Simulation summary

Q: What does DFT (r2SCAN) give for La3Ni4Ga2 (space group C2/m)?
A: The intraband plasma energy at the r2SCAN level is 2.86 eV, the r2SCAN square-wire resistivity ρ (w = 8 nm, T = 300 K) is 78.8 uOhm cm, the phonon-limited electrical resistivity at 77 K from the Ziman formula is 20.29 uOhm cm, the temperature coefficient of the phonon-limited resistivity at 300 K in r2SCAN is 0.346 % per K, the Drude relaxation time at 300 K (r2SCAN) is 6.0 fs and the resistivity ratio of the least conductive to the most conductive direction at the r2SCAN level is 2.4.

Task: estimate the DFT (r2SCAN) result for Sr2Mg3Cd (space group R-3m).
Answer: intraband plasma energy at the r2SCAN level 4.58 eV, r2SCAN square-wire resistivity ρ (w = 8 nm, T = 300 K) 37.0 uOhm cm, electrical resistivity due to phonon scattering at 77 K, calculated with Ziman's formula and the r2SCAN functional 3.98 uOhm cm, temperature coefficient of the phonon-limited resistivity at 300 K in r2SCAN 0.352 % per K, Drude relaxation time at 300 K (r2SCAN) 10.9 fs and ρ_max/ρ_min over crystal directions 1.03

Q: What does DFT (r2SCAN) give for shandite Ni3Pb2S2?
A: The intraband plasma energy at the r2SCAN level is 2.00 eV, the r2SCAN square-wire resistivity ρ (w = 8 nm, T = 300 K) is 141.1 uOhm cm, the electrical resistivity due to phonon scattering at 77 K, calculated with Ziman's formula and the r2SCAN functional is 17.55 uOhm cm, the temperature coefficient of the phonon-limited resistivity at 300 K in r2SCAN is 0.35 % per K, the Drude transport lifetime τtr at T = 300 K is 13.6 fs and the resistivity ratio of the least conductive to the most conductive direction at the r2SCAN level is 1.29.

Q: What does DFT (r2SCAN) give for MgTi3N4 (space group Cmmm)?
A: The intraband plasma energy at the r2SCAN level is 5.11 eV, the r2SCAN square-wire resistivity ρ (w = 8 nm, T = 300 K) is 37.0 uOhm cm, the electrical resistivity due to phonon scattering at 77 K, calculated with Ziman's formula and the r2SCAN functional is 2.59 uOhm cm, the temperature coefficient of the phonon-limited resistivity at 300 K in r2SCAN is 0.437 % per K, the Drude relaxation time at 300 K (r2SCAN) is 6.4 fs and the ρ_max/ρ_min over crystal directions is 1.02.

Q: What does DFT (r2SCAN) give for Hf4GaAlC2 (space group P-6m2)?
A: The intraband plasma energy at the r2SCAN level is 4.24 eV, the r2SCAN square-wire resistivity ρ (w = 8 nm, T = 300 K) is 23.5 uOhm cm, the electrical resistivity due to phonon scattering at 77 K, calculated with Ziman's formula and the r2SCAN functional is 2.87 uOhm cm, the temperature coefficient of the phonon-limited resistivity at 300 K in r2SCAN is 0.38 % per K, the Drude relaxation time at 300 K (r2SCAN) is 14.9 fs and the resistivity ratio of the least conductive to the most conductive direction at the r2SCAN level is 4.87.

Task: estimate the DFT (r2SCAN) result for La3SnN (space group Pm-3m).
Answer: intraband plasma energy at the r2SCAN level 4.13 eV, r2SCAN square-wire resistivity ρ (w = 8 nm, T = 300 K) 56.7 uOhm cm, electrical resistivity due to phonon scattering at 77 K, calculated with Ziman's formula and the r2SCAN functional 8.49 uOhm cm, temperature coefficient of the phonon-limited resistivity at 300 K in r2SCAN 0.36 % per K, Drude relaxation time at 300 K (r2SCAN) 6.5 fs and resistivity ratio of the least conductive to the most conductive direction at the r2SCAN level 1

Q: What does DFT (r2SCAN) give for LaNiPO (space group P4/nmm)?
A: The intraband plasma energy at the r2SCAN level is 4.00 eV, the r2SCAN square-wire resistivity ρ (w = 8 nm, T = 300 K) is 51.4 uOhm cm, the electrical resistivity due to phonon scattering at 77 K, calculated with Ziman's formula and the r2SCAN functional is 12.09 uOhm cm, the temperature coefficient of the phonon-limited resistivity at 300 K is 0.35 % per K, the Drude relaxation time at 300 K (r2SCAN) is 5.2 fs and the resistivity ratio of the least conductive to the most conductive direction at the r2SCAN level is 165.91.

Q: What does DFT (r2SCAN) give for Hf2PdSb3 (space group P-4m2)?
A: The intraband plasma energy at the r2SCAN level is 3.95 eV, the r2SCAN square-wire resistivity ρ (w = 8 nm, T = 300 K) is 50.6 uOhm cm, the electrical resistivity due to phonon scattering at 77 K, calculated with Ziman's formula and the r2SCAN functional is 8.52 uOhm cm, the temperature coefficient of the phonon-limited resistivity at 300 K in r2SCAN is 0.35 % per K, the Drude relaxation time at 300 K (r2SCAN) is 7.3 fs and the resistivity ratio of the least conductive to the most conductive direction at the r2SCAN level is 7.91.